InGaTe₂ (P4/mmm, #123) was studied in r²SCAN, where its unit cell volume equals 111.8 Å³, its number of formula units Z equals 1 and its volume per atom equals 27.96 Å³. Within revPBE0, Pb₄Mg₃Se₂Te₅ (R3m, #160) is found to have a unit cell volume (hexagonal axes) of 1647 Å³ and a number of formula units Z of 3. Within GGA-PBE, PdCu₅ (P-6m2, #187) is found to have a unit cell volume (6 atoms) of 76.02 Å³ and a volume per atom of 12.67 Å³. RbScO₂ (I-42d, #122) was studied in HSE, where its unit cell volume equals 308.8 Å³ and its number of formula units Z equals 4. K₂EuCdBiSb (I2₁2₁2₁, #24) was studied in HSE, where its unit cell volume equals 901.1 Å³, its number of formula units Z equals 4 and its volume per atom equals 37.54 Å³. tetragonal thallium indium selenide was studied in GGA-PBE, where its unit cell volume (16 atoms) equals 478.7 Å³. HfRu₂B₂ (I4/mmm, #139) was studied in PET-MAD-S 1.6 (machine-learned potential), where its unit cell volume (Z = 2) equals 121.8 Å³. Within r²SCAN, Na₂ThUN₄ (P2/m, #10) is found to have a unit cell volume (Z = 1) of 125.9 Å³.